First-principles data

At the r2SCAN level, Au1 In3 La2 (space group No. 25) shows a bulk modulus −V(∂P/∂V) of 57.9 GPa.

According to r2SCAN+rVV10, C₁₈H₂₀Ag₂N₄O₆S₂ (space group No. 2) has a bulk modulus −V(∂P/∂V) of 13.8 GPa.

At the r2SCAN+rVV10 level, Bi1 In1 S3 (space group No. 11) shows a bulk modulus −V(∂P/∂V) of 37.6 GPa.

According to r2SCAN, Ir1 Pd3 Sc4 (space group No. 123) has a bulk modulus −V(∂P/∂V) of 131 GPa.

At the r2SCAN level, Al2 S4 Zn1 (space group No. 111) shows a bulk modulus −V(∂P/∂V) of 59.0 GPa.

According to r2SCAN, Ag3 Cu1 S2 (space group No. 88) has a bulk modulus −V(∂P/∂V) of 36.6 GPa.

According to r2SCAN, Co6 Hf1 P4 (space group No. 187) has a bulk modulus −V(∂P/∂V) of 225 GPa.